DFT results

PuSeI (No. 59) by r2SCAN+rVV10 → magnitude of the Pu spin magnetic moment with spin-orbit coupling 4.64 μ_B
potassium cobalt formate (No. 182) by r2SCAN+U → bandgap pressure coefficient α_P -19.7 meV/GPa, theoretical band gap volume deformation potential 0.66 eV, theoretical dE_g^dir/d ln V 0.55 eV, logarithmic derivative of the magnetic moment with respect to volume 0.00, incompressibility K 33.2 GPa
Ni₂PdF₆ (No. 162), at 600 K by r2SCAN+U → frequency at 50% cumulative lattice thermal conductivity for 100 nm grains 77 cm⁻¹, frequency at 90% cumulative lattice thermal conductivity for 100 nm grains 173 cm⁻¹
InSbSSe₂ (No. 156), 2D slab, 2 layers by rVV10 → orientationally averaged effective hole mass (harmonic average) 0.474 m_0